First-principles data

r2SCAN meta-GGA gives an Al3Ca8(1-10) slab in P-1, no. 2 (Ca-terminated, with Ca and Ca2Al2 beneath) an outer atoms move out from slab middle (Ca) of -0.16 Å.
r2SCAN+rVV10 predicts that the (101) surface of AgMg2AlTe4 in I-42m (ending in half a plane of Ag over Te) has an outer atoms move out from slab middle (Ag) of -1.17 Å.
r2SCAN+U+rVV10 predicts that a Cl6CsW(10-1) slab in C2/c, no. 15 (Cl-terminated, with Cl and Cl beneath) has an outer atoms move out from slab middle (Cl) of 0.03 Å.
r2SCAN meta-GGA gives the (010) surface of Cu2MnGeSe4 in Pmn21 (ending in 2 Se over 2 Cu) an outer atoms move out from slab middle (Se) of 0.07 Å.
r2SCAN meta-GGA gives an O5STi(100) slab in Pnma, no. 62 (O-terminated, with S beneath) an outer atoms move out from slab middle (O) of 0.01 Å.
r2SCAN meta-GGA gives a (001)-oriented surface of tarapacaite (CrK2O4) (K-terminated, with 2 O beneath) an outer atoms move out from slab middle (K) of -0.17 Å.
r2SCAN meta-GGA gives a B10FeTh2(010) slab in Pbam, no. 55 (B-terminated, with B and Th beneath) an outer atoms move out from slab middle (B) of -0.05 Å.
r2SCAN+U predicts that a MoO5SiSr(100) slab in C2/c, no. 15 (O-terminated, with O and SrMoSiO beneath) has an outer atoms move out from slab middle (O) of -0.18 Å.
r2SCAN meta-GGA gives the (101) surface of FePd3 in I4/mmm (ending in half a plane of Fe over Pd) an outer atoms move out from slab middle (Fe) of -0.35 Å.
r2SCAN+U predicts that the (001) surface of BaCr2(P2O7)2 in P-1 (ending in O over PO) has an outer atoms move out from slab middle (O) of 0.02 Å.
r2SCAN meta-GGA predicts that the (001) surface of CaCuSn3 in Cmmm (ending in half a plane of CaSn over CuSn2) has an outer atoms move out from slab middle (Ca) of -0.38 Å and an outer atoms move out from slab middle (Sn) of 0.10 Å.
r2SCAN meta-GGA gives a FeGeMn(100) slab in Pmmn, no. 59 (FeGeMn-terminated, with FeGeMn beneath) an outer atoms move out from slab middle (Mn) of -0.19 Å, an outer atoms move out from slab middle (Fe) of -0.14 Å and an outer atoms move out from slab middle (Ge) of 0.14 Å.